{"compound": "orthorhombic SrSi6N8", "space_group": "No. 44", "method": "r²SCAN", "density of states effective mass for electrons [mₑ]": 2.1, "effective density of states in the conduction band at 300 K [cm⁻³]": 7.6e+19, "energy distance from the lowest conduction band to the next [eV]": 1.21, "effective mass of holes [mₑ]": 1.7, "valence-band density-of-states effective mass [mₑ]": 3.7, "effective DOS Nv (T = 300 K) [cm⁻³]": 1.8e+20}
{"compound": "rhombohedral TcTlF6", "space_group": "No. 166", "method": "r²SCAN", "density of states effective mass for electrons [mₑ]": 3.0, "effective density of states in the conduction band at 300 K [cm⁻³]": 1.3e+20, "energy difference from the first conduction band to the next with the same spin [eV]": 3.73, "ΔE from CBM to opposite-spin CBM [eV]": 1.05, "effective mass of holes [mₑ]": 12, "valence-band density-of-states effective mass [mₑ]": 11}
{"compound": "triclinic Hf2ON2", "space_group": "No. 1", "method": "r²SCAN", "density of states effective mass for electrons [mₑ]": 1.8, "effective density of states in the conduction band at 300 K [cm⁻³]": 6.2e+19, "energy distance from the lowest conduction band to the next [eV]": 0.09, "effective mass of holes [mₑ]": 1.5, "valence-band density-of-states effective mass [mₑ]": 2.6, "effective DOS Nv (T = 300 K) [cm⁻³]": 1e+20}
{"compound": "thiospinel FeCo2S4", "method": "r²SCAN", "density of states effective mass for electrons [mₑ]": 3.0, "effective density of states in the conduction band at 300 K [cm⁻³]": 1.3e+20, "energy difference from the first conduction band to the next with the same spin [eV]": 0.00, "effective mass of holes [mₑ]": 1.0, "valence-band density-of-states effective mass [mₑ]": 3.7, "effective DOS Nv (T = 300 K) [cm⁻³]": 1.8e+20}
{"compound": "cubic CdCa3F8", "space_group": "No. 221", "method": "r²SCAN", "density of states effective mass for electrons [mₑ]": 0.59, "effective density of states in the conduction band at 300 K [cm⁻³]": 1.1e+19, "energy distance from the lowest conduction band to the next [eV]": 2.51, "effective mass of holes [mₑ]": 2.8, "valence-band density-of-states effective mass [mₑ]": 6.0, "effective DOS Nv (T = 300 K) [cm⁻³]": 3.7e+20}
{"compound": "HgRh(SO4)2", "space_group": "P-1", "method": "r²SCAN", "density of states effective mass for electrons [mₑ]": 4.6, "effective density of states in the conduction band at 300 K [cm⁻³]": 2.5e+20, "energy difference from the first conduction band to the next with the same spin [eV]": 0.70, "effective mass of holes [mₑ]": 9.4, "valence-band density-of-states effective mass [mₑ]": 13, "effective DOS Nv (T = 300 K) [cm⁻³]": 1.2e+21}
{"compound": "cubic MnBa2TeO6", "space_group": "No. 225", "method": "r²SCAN+U", "density of states effective mass for electrons [mₑ]": 0.36, "effective density of states in the conduction band at 300 K [cm⁻³]": 5.3e+18, "energy difference from the first conduction band to the next with the same spin [eV]": 1.84, "effective mass of holes [mₑ]": 0.85, "valence-band density-of-states effective mass [mₑ]": 2.0, "effective DOS Nv (T = 300 K) [cm⁻³]": 7.1e+19}
{"compound": "triclinic LiH2C5O4", "space_group": "No. 2", "method": "r²SCAN", "density of states effective mass for electrons [mₑ]": 7.8, "effective density of states in the conduction band at 300 K [cm⁻³]": 5.5e+20, "energy distance from the lowest conduction band to the next [eV]": 0.81, "effective mass of holes [mₑ]": 7.5, "valence-band density-of-states effective mass [mₑ]": 6.8, "effective DOS Nv (T = 300 K) [cm⁻³]": 4.4e+20}
{"compound": "Al2(SO4)(OH)3Cl·6H2O", "space_group": "C2/c", "method": "r²SCAN+rVV10", "density of states effective mass for electrons [mₑ]": 0.50, "effective density of states in the conduction band at 300 K [cm⁻³]": 8.9e+18, "energy distance from the lowest conduction band to the next [eV]": 1.98, "effective mass of holes [mₑ]": 18, "valence-band density-of-states effective mass [mₑ]": 16, "effective DOS Nv (T = 300 K) [cm⁻³]": 1.5e+21}
{"compound": "monoclinic NiLiK3O4", "space_group": "No. 15", "method": "r²SCAN+U", "density of states effective mass for electrons [mₑ]": 2.1, "effective density of states in the conduction band at 300 K [cm⁻³]": 7.8e+19, "energy difference from the first conduction band to the next with the same spin [eV]": 0.05, "ΔE from CBM to opposite-spin CBM [eV]": 1.68, "effective mass of holes [mₑ]": 12, "valence-band density-of-states effective mass [mₑ]": 11}
{"compound": "olivine-type MnCaSiO4", "method": "r²SCAN+U", "density of states effective mass for electrons [mₑ]": 0.48, "effective density of states in the conduction band at 300 K [cm⁻³]": 8.3e+18, "energy difference from the first conduction band to the next with the same spin [eV]": 1.02, "effective mass of holes [mₑ]": 15, "valence-band density-of-states effective mass [mₑ]": 16, "effective DOS Nv (T = 300 K) [cm⁻³]": 1.7e+21}
{"compound": "orthorhombic RbGeCl5", "space_group": "No. 44", "method": "r²SCAN+rVV10", "density of states effective mass for electrons [mₑ]": 1.5, "effective density of states in the conduction band at 300 K [cm⁻³]": 4.7e+19, "energy distance from the lowest conduction band to the next [eV]": 2.84, "effective mass of holes [mₑ]": 2.8, "valence-band density-of-states effective mass [mₑ]": 3.1, "effective DOS Nv (T = 300 K) [cm⁻³]": 1.4e+20}
{"compound": "monoclinic Hf3NaCs4H2F19", "space_group": "No. 11", "method": "r²SCAN", "density of states effective mass for electrons [mₑ]": 2.5, "effective density of states in the conduction band at 300 K [cm⁻³]": 1e+20, "energy distance from the lowest conduction band to the next [eV]": 0.00, "valence-band density-of-states effective mass [mₑ]": 23, "effective DOS Nv (T = 300 K) [cm⁻³]": 2.7e+21, "energy separation between the two highest valence bands [eV]": 0.00}
{"compound": "Nd7S6Cl9", "space_group": "P2/c", "method": "r²SCAN+rVV10", "density of states effective mass for electrons [mₑ]": 2.9, "effective density of states in the conduction band at 300 K [cm⁻³]": 1.2e+20, "energy distance from the lowest conduction band to the next [eV]": 0.07, "effective mass of holes [mₑ]": 1.3, "valence-band density-of-states effective mass [mₑ]": 2.9, "effective DOS Nv (T = 300 K) [cm⁻³]": 1.3e+20}
{"compound": "monoclinic AmRb2Br6", "space_group": "No. 12", "method": "r²SCAN+rVV10", "density of states effective mass for electrons [mₑ]": 3.4, "effective density of states in the conduction band at 300 K [cm⁻³]": 1.5e+20, "energy difference from the first conduction band to the next with the same spin [eV]": 0.05, "ΔE from CBM to opposite-spin CBM [eV]": 2.55, "effective mass of holes [mₑ]": 1.9, "valence-band density-of-states effective mass [mₑ]": 1.7}
{"compound": "triclinic Na2Mo2O7 (sodium dimolybdate)", "space_group": "No. 2", "method": "r²SCAN", "density of states effective mass for electrons [mₑ]": 8.0, "effective density of states in the conduction band at 300 K [cm⁻³]": 5.7e+20, "energy distance from the lowest conduction band to the next [eV]": 0.01, "effective mass of holes [mₑ]": 9.6, "valence-band density-of-states effective mass [mₑ]": 12, "effective DOS Nv (T = 300 K) [cm⁻³]": 1.1e+21}
{"compound": "rhombohedral NpSm3Tl3S8", "space_group": "No. 166", "method": "r²SCAN+rVV10", "density of states effective mass for electrons [mₑ]": 5.2, "effective density of states in the conduction band at 300 K [cm⁻³]": 3e+20, "energy difference from the first conduction band to the next with the same spin [eV]": 0.03, "effective mass of holes [mₑ]": 0.42, "valence-band density-of-states effective mass [mₑ]": 0.45, "effective DOS Nv (T = 300 K) [cm⁻³]": 7.7e+18}
{"compound": "orthorhombic MnBi3O6", "space_group": "No. 36", "method": "r²SCAN+U", "density of states effective mass for electrons [mₑ]": 3.1, "effective density of states in the conduction band at 300 K [cm⁻³]": 1.4e+20, "energy difference from the first conduction band to the next with the same spin [eV]": 0.42, "ΔE from CBM to opposite-spin CBM [eV]": 1.49, "effective mass of holes [mₑ]": 1.6, "valence-band density-of-states effective mass [mₑ]": 1.7}
{"compound": "Ca2NiMnO6", "space_group": "P312", "method": "r²SCAN+U", "density of states effective mass for electrons [mₑ]": 6.6, "effective density of states in the conduction band at 300 K [cm⁻³]": 4.3e+20, "energy difference from the first conduction band to the next with the same spin [eV]": 0.05, "ΔE from CBM to opposite-spin CBM [eV]": 0.06, "effective mass of holes [mₑ]": 4.4, "valence-band density-of-states effective mass [mₑ]": 3.1}
{"compound": "tetragonal Li6NI3", "space_group": "No. 87", "method": "r²SCAN", "density of states effective mass for electrons [mₑ]": 0.35, "effective density of states in the conduction band at 300 K [cm⁻³]": 5.1e+18, "energy distance from the lowest conduction band to the next [eV]": 0.31, "effective mass of holes [mₑ]": 5.0, "valence-band density-of-states effective mass [mₑ]": 5.1, "effective DOS Nv (T = 300 K) [cm⁻³]": 2.9e+20}
{"compound": "orthorhombic Na3CsI4", "space_group": "No. 65", "method": "r²SCAN+rVV10", "density of states effective mass for electrons [mₑ]": 0.32, "effective density of states in the conduction band at 300 K [cm⁻³]": 4.6e+18, "energy distance from the lowest conduction band to the next [eV]": 0.99, "effective mass of holes [mₑ]": 2.0, "valence-band density-of-states effective mass [mₑ]": 2.8, "effective DOS Nv (T = 300 K) [cm⁻³]": 1.1e+20}
{"compound": "monoclinic NpY2K2Se6", "space_group": "No. 12", "method": "r²SCAN+rVV10", "density of states effective mass for electrons [mₑ]": 6.4, "effective density of states in the conduction band at 300 K [cm⁻³]": 4.1e+20, "energy difference from the first conduction band to the next with the same spin [eV]": 0.00, "effective mass of holes [mₑ]": 6.9, "valence-band density-of-states effective mass [mₑ]": 9.1, "effective DOS Nv (T = 300 K) [cm⁻³]": 6.9e+20}
{"compound": "Sr2CrZrO6", "space_group": "I4/m", "method": "r²SCAN+U", "density of states effective mass for electrons [mₑ]": 1.8, "effective density of states in the conduction band at 300 K [cm⁻³]": 6.2e+19, "energy difference from the first conduction band to the next with the same spin [eV]": 1.44, "effective mass of holes [mₑ]": 4.8, "valence-band density-of-states effective mass [mₑ]": 7.5, "effective DOS Nv (T = 300 K) [cm⁻³]": 5.1e+20}
{"compound": "orthorhombic BiAgFr2", "space_group": "No. 63", "method": "r²SCAN+rVV10", "density of states effective mass for electrons [mₑ]": 0.16, "effective density of states in the conduction band at 300 K [cm⁻³]": 1.7e+18, "energy distance from the lowest conduction band to the next [eV]": 0.51, "effective mass of holes [mₑ]": 2.0, "valence-band density-of-states effective mass [mₑ]": 3.3, "effective DOS Nv (T = 300 K) [cm⁻³]": 1.5e+20}
{"compound": "rhombohedral HgTl3Rb3F8", "space_group": "No. 166", "method": "r²SCAN", "density of states effective mass for electrons [mₑ]": 0.79, "effective density of states in the conduction band at 300 K [cm⁻³]": 1.8e+19, "energy distance from the lowest conduction band to the next [eV]": 1.07, "effective mass of holes [mₑ]": 9.1, "valence-band density-of-states effective mass [mₑ]": 10, "effective DOS Nv (T = 300 K) [cm⁻³]": 8.5e+20}
{"compound": "CsCaInS3", "space_group": "Cmcm", "method": "r²SCAN+rVV10", "density of states effective mass for electrons [mₑ]": 0.40, "effective density of states in the conduction band at 300 K [cm⁻³]": 6.4e+18, "energy distance from the lowest conduction band to the next [eV]": 0.52, "effective mass of holes [mₑ]": 1.6, "valence-band density-of-states effective mass [mₑ]": 3.7, "effective DOS Nv (T = 300 K) [cm⁻³]": 1.8e+20}
{"compound": "triclinic CrCe6Si2S14", "space_group": "No. 1", "method": "r²SCAN", "density of states effective mass for electrons [mₑ]": 5.6, "effective density of states in the conduction band at 300 K [cm⁻³]": 3.3e+20, "energy difference from the first conduction band to the next with the same spin [eV]": 0.01, "ΔE from CBM to opposite-spin CBM [eV]": 0.31, "effective mass of holes [mₑ]": 8.9, "valence-band density-of-states effective mass [mₑ]": 3.4}
{"compound": "monoclinic YDy2K3Te6", "space_group": "No. 12", "method": "r²SCAN+rVV10", "density of states effective mass for electrons [mₑ]": 1.4, "effective density of states in the conduction band at 300 K [cm⁻³]": 4e+19, "energy distance from the lowest conduction band to the next [eV]": 0.24, "effective mass of holes [mₑ]": 0.52, "valence-band density-of-states effective mass [mₑ]": 1.0, "effective DOS Nv (T = 300 K) [cm⁻³]": 2.6e+19}
{"compound": "orthorhombic Ag5SbSe4", "space_group": "No. 36", "method": "r²SCAN", "density of states effective mass for electrons [mₑ]": 0.16, "effective density of states in the conduction band at 300 K [cm⁻³]": 1.6e+18, "energy distance from the lowest conduction band to the next [eV]": 0.40, "effective mass of holes [mₑ]": 0.75, "valence-band density-of-states effective mass [mₑ]": 0.75, "effective DOS Nv (T = 300 K) [cm⁻³]": 1.6e+19}
{"compound": "orthorhombic RbVO6HP", "space_group": "No. 61", "method": "r²SCAN", "density of states effective mass for electrons [mₑ]": 14, "effective density of states in the conduction band at 300 K [cm⁻³]": 1.3e+21, "energy distance from the lowest conduction band to the next [eV]": 0.00, "effective mass of holes [mₑ]": 12, "valence-band density-of-states effective mass [mₑ]": 8.6, "effective DOS Nv (T = 300 K) [cm⁻³]": 6.3e+20}
{"compound": "monoclinic C7H6O2S5", "space_group": "No. 4", "method": "r²SCAN+rVV10", "density of states effective mass for electrons [mₑ]": 11, "effective density of states in the conduction band at 300 K [cm⁻³]": 9.4e+20, "energy distance from the lowest conduction band to the next [eV]": 0.00, "effective mass of holes [mₑ]": 8.5, "valence-band density-of-states effective mass [mₑ]": 11, "effective DOS Nv (T = 300 K) [cm⁻³]": 9.7e+20}
{"compound": "orthorhombic AgCe3S6", "space_group": "No. 36", "method": "r²SCAN", "density of states effective mass for electrons [mₑ]": 20, "effective density of states in the conduction band at 300 K [cm⁻³]": 2.2e+21, "energy difference from the first conduction band to the next with the same spin [eV]": 0.11, "valence-band density-of-states effective mass [mₑ]": 23, "effective DOS Nv (T = 300 K) [cm⁻³]": 2.8e+21, "energy separation to the next valence band of the same spin [eV]": 0.44}